crystal, space group, theory, result
Hf2N3Ti, I4/mmm, DFT (r2SCAN), density of states at the Fermi energy including spin-orbit interaction 0.34 per eV per atom; E_coh (SOC) 7.07 eV atom⁻¹
Pt2CuGa, Cmmm, DFT (r2SCAN), density of states at the Fermi energy including spin-orbit interaction 0.30 per eV per atom
AuCa2Cu3Ge4, P-4m2, DFT (r2SCAN), density of states at the Fermi energy including spin-orbit interaction 0.35 per eV per atom
MoRhTa2, P4/mmm, DFT (r2SCAN), density of states at the Fermi energy including spin-orbit interaction 0.64 per eV per atom
Ca2Sc2Sb2O, I4/mmm, DFT (r2SCAN), density of states at the Fermi energy including spin-orbit interaction 0.48 per eV per atom
Ta2CrAl3, R-3m, DFT (r2SCAN), density of states at the Fermi energy including spin-orbit interaction 0.49 per eV per atom; E_coh (SOC) 5.15 eV atom⁻¹
HfRhCu4, F-43m, DFT (r2SCAN), density of states at the Fermi energy including spin-orbit interaction 0.74 per eV per atom; E_coh (SOC) 4.78 eV atom⁻¹
CuNi4W, C2/m, DFT (r2SCAN), density of states at the Fermi energy including spin-orbit interaction 0.87 per eV per atom; E_coh (SOC) 4.92 eV atom⁻¹
Ag4AuZn, Amm2, DFT (r2SCAN), density of states at the Fermi energy including spin-orbit interaction 0.28 per eV per atom
Cu6FeS8Sn, F-43m, DFT (r2SCAN), density of states at the Fermi energy including spin-orbit interaction 0.55 per eV per atom
Au6HfSc5, Immm, DFT (r2SCAN), density of states at the Fermi energy including spin-orbit interaction 0.61 per eV per atom
SrAg9Sn2, R-3m, DFT (r2SCAN), density of states at the Fermi energy including spin-orbit interaction 0.28 per eV per atom
Ni3AgSb8, R-3, DFT (r2SCAN), density of states at the Fermi energy including spin-orbit interaction 0.32 per eV per atom
Fe2Hf3In, P4/mmm, DFT (r2SCAN), density of states at the Fermi energy including spin-orbit interaction 0.54 per eV per atom
Hf5Y, P-62m, DFT (r2SCAN), density of states at the Fermi energy including spin-orbit interaction 0.69 per eV per atom; E_coh (SOC) 5.63 eV atom⁻¹
Pt3Rh3V2, Pmmm, DFT (r2SCAN), density of states at the Fermi energy including spin-orbit interaction 0.96 per eV per atom; E_coh (SOC) 5.54 eV atom⁻¹
PtRuY4, C2/c, DFT (r2SCAN), density of states at the Fermi energy including spin-orbit interaction 0.95 per eV per atom; E_coh (SOC) 5.23 eV atom⁻¹
AsTaZr, I4/mmm, DFT (r2SCAN), density of states at the Fermi energy including spin-orbit interaction 0.44 per eV per atom
AlAu7, Fm-3m, DFT (r2SCAN), density of states at the Fermi energy including spin-orbit interaction 0.31 per eV per atom
AsFe2Te3, Pm, DFT (r2SCAN), density of states at the Fermi energy including spin-orbit interaction 0.18 per eV per atom
Au12MgZn6, R-3, DFT (r2SCAN), density of states at the Fermi energy including spin-orbit interaction 0.29 per eV per atom
PtScZnZr, Pmmm, DFT (r2SCAN), density of states at the Fermi energy including spin-orbit interaction 0.55 per eV per atom; E_coh (SOC) 4.82 eV atom⁻¹
La2AgSn2, C2/m, DFT (r2SCAN), density of states at the Fermi energy including spin-orbit interaction 0.37 per eV per atom
Hf2Se6U, C2/m, r2SCAN+rVV10, density of states at the Fermi energy including spin-orbit interaction 0.29 per eV per atom